First-principles data

Sc2RhPt (space group P4/mmm, No. 123) by r²SCAN => atomic volume 17 Å³ per atom